Crystal	Space group	Case	Theory	Binding energy of an extra lithium atom to the host lattice [eV]	Intercalation voltage for one added Li atom [V]	ΔV_rel(Li_i) [Å^3]	Total magnetic moment of the cell with one extra Li atom relative to the pristine cell [μ_B]
PtAs	P-3m1	lithium interstitial (Li_i)	r2SCAN	1.30	1.30	4.8	0.00